Calculated properties

Calculations on Na3OsH7 (P42/mnm) with r²SCAN yield an electron Frohlich coupling of 4.60, an electron polaron binding of 175 meV and a mean longitudinal polar phonon of 37 meV.